Formula; Symmetry; Theory; Result
Ca3GeF2; Cmcm; PET-MAD-S 1.6 (machine-learned potential); "unit-cell volume 518.3 Å³; number of formula units Z 4"
Sr2HfSnO6; P4/mbm, #127; SevenNet-l3i5 (machine-learned potential); "volume of the unit cell (20 atoms) 276.9 Å³; volume per atom 13.85 Å³"
Cs2RbTlF4; P2/m, #10; hybrid DFT (HSE06); "unit cell volume 202.2 Å³; number of formula units Z 1"
Ba2CaMoO6; I4/m, #87; DFT (PBEsol); conventional cell volume (20 atoms) 289.0 Å³
LaNi; C2/m, #12; optB88-vdW; "unit cell volume 198.4 Å³; number of formula units Z 4; volume per atom 24.80 Å³"
DyReN2; C2/m, #12; DFT (r2SCAN); "volume of the conventional unit cell (Z = 4) 187.4 Å³; volume per atom 11.71 Å³"
CaPt2Al; Cmcm; DFT (r2SCAN); "volume of the conventional unit cell 292.8 Å³; number of atoms in the cell 16"
Cu2CdSiSe4; I-42m, #121; DFT (r2SCAN); conventional cell volume (Z = 2) 358.2 Å³
Fe4RuRh3; Im-3m; DFT (r2SCAN); volume of the unit cell (16 atoms) 214.7 Å³
NaCaScF6; P3, #143; DFT (r2SCAN); unit cell volume (Z = 1) 100.4 Å³
RuRh4Ni; Pm; DFT (r2SCAN); "volume of the unit cell 79.88 Å³; number of atoms in the cell 6"
RhCu7; P4/mmm, #123; DFT (PBEsol); conventional cell volume (8 atoms) 93.22 Å³
Hf3GeN; Cmcm; PET-OMat-S (machine-learned potential); "unit cell volume 326.4 Å³; number of formula units Z 4"
Mn(OH)2; P2_12_12_1, #19; r²SCAN+rVV10; volume of the conventional unit cell (20 atoms) 219.8 Å³
SrAl2O4; P6_322, #182; DFT (r2SCAN); "unit cell volume 195.6 Å³; number of formula units Z 2"
CuRh3O6; R3; DFT (r2SCAN); "unit cell volume (hexagonal axes, Z = 3) 310.2 Å³; volume per atom 10.34 Å³"
barite (BaSO4); -; DFT (PBEsol); conventional cell volume (Z = 4) 341.9 Å³
MgAs2O6; P4_2/mnm, #136; MACE-MPA-0 (machine-learned potential); "volume of the unit cell 178.5 Å³; number of formula units Z 2; volume per atom 9.914 Å³"
Cs2TiBrICl4; I4mm, #107; PET-MAD-S 1.6+D3(BJ) (machine-learned potential); "cell volume V 578.5 Å³; number of atoms in the cell 18"
gahnite (ZnAl2O4); -; rev-vdW-DF2; "unit cell volume 537.6 Å³; number of atoms in the cell 56; volume per atom 9.600 Å³"
Heusler ScCu2In; Fm-3m, #225; DFT (PBE); "unit cell volume (Z = 4) 265.8 Å³; volume per atom 16.61 Å³"
EuB2S4; P21/c; DFT (r2SCAN); cell volume V (Z = 4) 519.7 Å³
In2AlBAs4; Amm2, #38; DFT (LDA); "cell volume V 356.2 Å³; number of atoms in the cell 16"
Ba3PtAu2Sb3; R32; hybrid DFT (HSE06); "unit-cell volume (hexagonal axes) 834.1 Å³; number of formula units Z 3"